At the PBEsol level, CPbZr3 in Cmcm, no. 63 shows a cell volume per atom of 19 Å³/atom. According to r2SCAN, Pd2SrZn2 in I4/mmm, no. 139 has a cell volume per atom of 20 Å³/atom.